First-principles data

Ba2TlNbO6 (space group Fm-3m); r²SCAN; heat of formation: -2.65 eV per atom